DFT results

VZnHgGa (Pmmm) by r²SCAN+SOC -> conventional cell volume (Z = 1) 62.22 Å³
AlSc2InN4 (aluminum scandium indium nitride) (I4/mmm, no. 139) by DFT (PBEsol) -> cell volume V (16 atoms) 174.6 Å³
hexagonal sodium bismuthide (P6_3/mmc, no. 194) by DFT (PBEsol) -> unit-cell volume (Z = 2) 232.2 Å³, volume per atom 29.03 Å³
Lu3TaO7 (lutetium tantalum oxide) (P-1, no. 2) by DFT (r2SCAN) -> cell volume (44 atoms) 547.8 Å³, volume per atom 12.45 Å³